First-principles data

| Compound | Symmetry | Functional | Remark | Mixing enthalpy with respect to P4mm CsNaMg2P2 and P4mm CsNaMg2As2 [meV per atom] |
|---|---|---|---|---|
| ordered Cs0.5Na0.5MgAs0.5P0.5 | Imm2 | MS2 | doubtful: it includes the strain energy of another functional's geometry | 1.353 |